Simulation summary

Formula, Space group, Functional, Result
LiTaRuSi, F-43m, DFT-PBEsol, conventional cell volume 214.1 Å³; number of formula units Z 4
Ba3Ti2O7, I4/mmm, DFT (r2SCAN), conventional cell volume 342.2 Å³; number of formula units Z 2
Ca3NbO5, P2_1/c, DFT (r2SCAN), conventional cell volume (36 atoms) 470.9 Å³
CoGaGe2, I4/mmm, DFT (r2SCAN), conventional cell volume 133.1 Å³; number of formula units Z 2
HfTi2Fe3Co3Ga3, Imm2, PET-OMat-S (machine-learned potential), conventional cell volume 304.9 Å³; number of atoms in the cell 24; volume per atom 12.70 Å³
Ru2Al3, I4/mmm, DFT (r2SCAN), conventional cell volume 135.2 Å³; number of formula units Z 2; volume per atom 13.52 Å³
KCaI3, R-3, hybrid DFT (HSE06), "conventional cell volume (hexagonal axes, Z = 6) 1383 Å³; volume per atom 46.11 Å³"
V8Pd, I4/mmm, hybrid DFT (HSE06), conventional cell volume 237.1 Å³; number of atoms in the cell 18
SbSeI, Pnma, PBE0, conventional cell volume (12 atoms) 414.8 Å³
SnSi3C2Ge2, Amm2, DFT-PBE, conventional cell volume 271.0 Å³; number of formula units Z 2; volume per atom 16.94 Å³
ZnPt(CN)4, P42/mcm, DFT (r2SCAN), conventional cell volume 385.8 Å³; number of atoms in the cell 20
In4AlP4As, Imm2, PET-OMAD-S (machine-learned potential), conventional cell volume 496.6 Å³; number of formula units Z 2
LaAsO3, P2_1/m, DFT (r2SCAN), conventional cell volume (10 atoms) 141.9 Å³
PdCo2, C2/m, MACE-MPA-0 (machine-learned potential), conventional cell volume (12 atoms) 151.8 Å³; volume per atom 12.65 Å³
Be3ZnSTe2Se, Cm, r2SCAN+rVV10, conventional cell volume 323.6 Å³; number of formula units Z 2; volume per atom 20.22 Å³
Ti4Ni3, P6/mmm, MACE-MPA-0 (machine-learned potential), conventional cell volume 96.69 Å³; number of formula units Z 1